Calculated properties

When mobile electrons in YCuMgTe3 in P2_1/m is calculated with HSE06 with spin–orbit coupling, the highest power factor normalised by the relaxation time at room temperature is 4.3 ×10¹⁰ W/(m K² s), the highest power factor normalised by the relaxation time at 600 K is 13 ×10¹⁰ W/(m K² s) and the highest power factor normalised by the relaxation time at 900 K is 23 ×10¹⁰ W/(m K² s). We ran r2SCAN meta-GGA on TiV5C6 in C2/m and found that its ε″ (interband, 0.5 eV) is 38, its ε″ (interband, 0.75 eV) is 16, its ε″ (interband, 1 eV) is 12, its ε″ (interband, 1.25 eV) is 14, its ε″ (interband, 1.5 eV) is 18 and its ε″ (interband, 2 eV) is 19. When Mo2Ga4Al3 in C2/m is calculated with r2SCAN meta-GGA, the avg. Im ε_inter for λ from 800 to 2500 nm is 18. We ran r2SCAN+U shifted to the HSE06 gap on Mg(VO)4(PO4)4 in P1 and found that its refractive index extrapolated to infinite wavelength is 1.98, its ε∞ is 3.93, its refractive index n (λ = 589 nm) is 2.08, its long-wavelength Δn is 0.125, its birefringence at 589 nm is 0.140 and its threshold energy for direct absorption of 1 per micrometer is 2.29 eV. When SnTe (NaCl type, Fm-3m) is measured, the band gap is 0.18 eV (at L). When tin telluride in Pnma is calculated with HSE06 hybrid DFT, the theoretical bandgap is 0.3 eV. When K2AgVS4 in Fddd is calculated with r2SCAN+D4, the heat of formation is -1.1 eV/atom. When Ca2InGa in Fm-3m is calculated with r2SCAN meta-GGA, the volume is 26 Å3/atom. When mobile electrons in wadeite (K2ZrSi3O9) is calculated with HSE06 with spin–orbit coupling, the Seebeck coefficient (1e+18 cm⁻³ doping, 300 K) is -413 μV K⁻¹, the Seebeck coefficient (1e+19 cm⁻³ doping, 300 K) is -225 μV K⁻¹ and the Seebeck coefficient (1e+20 cm⁻³ doping, 300 K) is -73 μV K⁻¹. We ran r2SCAN shifted to the HSE06 gap on Rb2IClF6 in P1 and found that its refractive index extrapolated to infinite wavelength is 1.61, its ε∞ is 2.59, its refractive index n (λ = 589 nm) is 1.64, its long-wavelength Δn is 0.072, its birefringence at 589 nm is 0.095 and its reciprocal dispersive power is 27. When HfTaAl2 in P4/mmm is calculated with r2SCAN meta-GGA, the ρλ figure of merit along the worst transport axis is 9.99 ×10⁻¹⁶ Ω m². When thulium borate in C2/c is calculated with r2SCAN meta-GGA, the electron density-of-states effective mass is 2.1 m_e, the effective density of states for electrons at room temperature is 7.4e+19 per cm³, the energy distance from the lowest conduction band to the next is 0.17 eV, the hole effective mass is 3.4 m_e, the hole DOS effective mass is 7.4 m_e and the effective density of states in the valence band at room temperature is 5.1e+20 per cm³. We ran r2SCAN meta-GGA on MnHf2S4 in C2/m and found that its elastic stiffness constant C46 is -12.6 GPa. We ran HISS on KRb2TlCl6 in R-3 and found that its theoretical lowest direct band-gap energy E_dir is 4.570 eV, its harmonic average of the effective mass of holes over crystal directions is 2.272 m_e, its shear modulus (VRH average) is 4.60 GPa, its Hill-averaged Young's modulus is 12.53 GPa, its Voigt-Reuss-Hill Poisson ratio ν_VRH is 0.363 and its polycrystalline longitudinal sound velocity is 2.602 km s⁻¹. We ran r2SCAN meta-GGA on Fe2CoPtN in P4/mmm and found that its logarithmic volume derivative of the magnetic moment is 0.52 and its bulk modulus B is 215 GPa. When LaCoBi2 in P4/nmm is calculated with mBEEF (remark: doubtful: it includes the strain energy of another functional's geometry), the heat of formation is -0.6 eV/atom. When Li2TlAsS4 in I-42m is calculated with DFT (PBEsol), the theoretical lowest direct band-gap energy E_dir is 1.328 eV. When Zr3SiO8 in I-42m is calculated with r2SCAN meta-GGA, the theoretical lowest direct bandgap is 4.68 eV. We ran OFR2 on a Sn-for-Cu substitution (SnCu) in Pt7Cu in Fm-3m (1 in every 4 substituted) (remark: doubtful) and found that its density of electronic states g(E) within roughly 0.4 eV on either side of the Fermi level is 1.101 states/eV per atom. We ran r2SCAN meta-GGA on K3RbSn2As4 in Cm and found that its volume is 35 Å3/atom. We ran r2SCAN+rVV10 on the α-V3S(110)/cubic hafnium nitride (100) interface and found that its work per unit area to separate the interface into two free surfaces is 3.80 J/m^2, its closest atomic contact across the interface is 2.05 Å and its contact potential is 1.34 eV. When tungsten dioxydibromide in Cc is calculated with HSE06 hybrid DFT, the theoretical lowest direct bandgap is 2.01 eV, the theoretical energy gap including spin-orbit interaction is 1.82 eV and the theoretical min. direct gap (incl. SOC) is 1.82 eV. We ran r2SCAN meta-GGA on SrAgAs in P6_3/mmc and found that its √⟨u_c²⟩ of Sr at 298 K is 0.099 Å, its √⟨u_⊥c²⟩ of Sr at 298 K is 0.106 Å, its √⟨u_c²⟩ of Ag at 298 K is 0.131 Å, its √⟨u_⊥c²⟩ of Ag at 298 K is 0.101 Å, its √⟨u_c²⟩ of As at 298 K is 0.128 Å and its √⟨u_⊥c²⟩ of As at 298 K is 0.086 Å. When CaSc3Pd8 in R3m is calculated with r2SCAN meta-GGA, the heat of formation is -0.7 eV/atom. When Mg2Y3Hf in P4/mmm is calculated with DFT (PBEsol), the theoretical bandgap is 0.0 eV.